First-principles data

At the GGA-PBEsol level, Mg<sub>2</sub>SSeTeZn (C2) shows a bulk modulus of 50 GPa.